Calculated properties

Task: estimate the r²SCAN+rVV10 result for CaSnTe₂ (P4/mmm, No. 123).
Answer: elastic tensor component C11 80.9 GPa, elastic tensor component C12 42.7 GPa, elastic tensor component C13 9.7 GPa, elastic tensor component C33 113 GPa, elastic tensor component C44 14.6 GPa and elastic tensor component C66 52.6 GPa

Q: What does r²SCAN+rVV10 shifted to the HSE06 gap give for Cs4I3Cl (Cmmm)?
A: The n(0) is 1.68, the high-frequency relative permittivity is 2.81, the real part of the complex refractive index at 589 nm is 1.71, the long-wavelength birefringence is 0.003, the optical birefringence at 589 nm is 0.004 and the Abbe value is 29.

Q: What does HSE06 give for Nb₂O₆Sb (C2/c, No. 15)?
A: The largest absolute integrated magnetization in any Nb atomic sphere is 0.22 Bohr magnetons.

Q: What does r²SCAN+rVV10 give for MnNa₂ScTe₄ (P2/m, No. 10)?
A: The DOS at E_F with SOC is 0.30 per eV per atom.